WC gives RuAl₂ [P4/mmm] a unit-cell volume (Z = 1) of 49.97 Å³.
r²SCAN+rVV10 predicts that Rb₅KCl₆ [C2/m] has a volume of the unit cell (24 atoms) of 822.7 Å³.
r2SCAN meta-GGA predicts that GaNbO₄ [Cmmm] has a unit cell volume of 130.6 Å³ and a number of atoms in the cell of 12.
HISS predicts that InSb has a cell volume of 274.8 Å³ and a number of formula units Z of 4.
rev-vdW-DF2 predicts that ZrMo₆O₂₀ [P-1] has a volume of the unit cell of 776.0 Å³ and a number of atoms in the cell of 54.
PET-OMAD-S (machine-learned potential) predicts that InGaAl₄As₆ [Cm] has a volume of the unit cell (Z = 2) of 568.3 Å³.
r2SCAN meta-GGA gives In2SnS [I-42d] a volume of the conventional unit cell of 497.6 Å³ and a number of atoms in the cell of 16.
r²SCAN+D3(BJ) predicts that Na₆H₂ClF₃ [Cm] has a volume of the conventional unit cell of 335.6 Å³ and a number of formula units Z of 2.